| Formula | Space group | Case | Functional | Lowest zone-centre optic mode frequency (negative when imaginary) [cm-1] |
|---|---|---|---|---|
| MgBe$_2$ZnS$_4$ | P$\bar{4}$2m, No. 111 | (001) biaxial strain, ε$_∥$ = +2%, ε$_⊥$ = 0 | r²SCAN | 120.2 |